orthorhombic Sr2GaSi (Amm2)
functional: r2SCAN
elastic shear modulus: 30.5 GPa
E: 72.8 GPa
Poisson's ratio σ: 0.19
D_calc: 3.85 g/cm3
hydrostatic bulk modulus: 39.3 GPa
A^U: 0.20

Y2GaTe (Cmcm)
functional: r2SCAN+rVV10
elastic shear modulus: 44.1 GPa
E: 109 GPa
Poisson's ratio σ: 0.24
D_calc: 5.94 g/cm3
hydrostatic bulk modulus: 69.0 GPa
A^U: 0.59

Ba3SnNb2O9 (P-3m1)
functional: r2SCAN
elastic shear modulus: 45.3 GPa
E: 119 GPa
Poisson's ratio σ: 0.31
D_calc: 6.16 g/cm3
hydrostatic bulk modulus: 102 GPa
A^U: 0.31

MoMnRh6 (P4/mmm)
functional: r2SCAN
elastic shear modulus: 150 GPa
E: 376 GPa
Poisson's ratio σ: 0.25
D_calc: 11.5 g/cm3
hydrostatic bulk modulus: 255 GPa
A^U: 0.45

ZrTaNi6 (P-6m2)
functional: r2SCAN
elastic shear modulus: 90 GPa
E: 237 GPa

hexagonal Ti5P3 (P6_3/mcm)
functional: r2SCAN
elastic shear modulus: 62 GPa

YScZn2Sn2 (P63/mmc)
functional: r2SCAN
elastic shear modulus: 47.3 GPa
E: 117 GPa
Poisson's ratio σ: 0.23
D_calc: 6.34 g/cm3
hydrostatic bulk modulus: 69.6 GPa
A^U: 0.46

cubic CaAu4Bi (F-43m)
functional: r2SCAN
elastic shear modulus: 26.4 GPa
E: 72.7 GPa
Poisson's ratio σ: 0.38
D_calc: 13.5 g/cm3
hydrostatic bulk modulus: 101 GPa
A^U: 0.17

C40 NbGe2
functional: r2SCAN
elastic shear modulus: 116 GPa
E: 278 GPa
Poisson's ratio σ: 0.20
D_calc: 8.15 g/cm3
hydrostatic bulk modulus: 153 GPa
A^U: 0.09
experiment: density 8.295 g/cm³ (CrSi2 type, X-ray density)

monoclinic YScMo2C3 (Cm)
functional: r2SCAN
elastic shear modulus: 89.3 GPa
E: 228 GPa
Poisson's ratio σ: 0.28
D_calc: 6.12 g/cm3
hydrostatic bulk modulus: 168 GPa
A^U: 0.19

trigonal SrSn2Te3 (P-3m1)
functional: r2SCAN+rVV10
elastic shear modulus: 26.1 GPa
E: 65.0 GPa
Poisson's ratio σ: 0.25
D_calc: 5.79 g/cm3
hydrostatic bulk modulus: 42.5 GPa
A^U: 2.2

monoclinic RbAlP2S7 (C2)
functional: r2SCAN+rVV10
elastic shear modulus: 14.7 GPa
E: 36.8 GPa
Poisson's ratio σ: 0.25
D_calc: 2.53 g/cm3
hydrostatic bulk modulus: 21.7 GPa
A^U: 3.0